Calculated properties

We ran hybrid DFT (HSE06) on neutral B in an interstitial position in Fe₂Pt (#62) (24-atom supercell, Fe-rich conditions) (remark: doubtful: it includes the strain energy of another functional's geometry) and found that its formation enthalpy is 1.54 eV.

We ran DFT (r2SCAN) on a neutral missing S atom in Cu₅S₇Sn₂ (#5) (4c site (0.15, 0.23, 0.94), under S-rich conditions) and found that its formation enthalpy is 1.55 eV.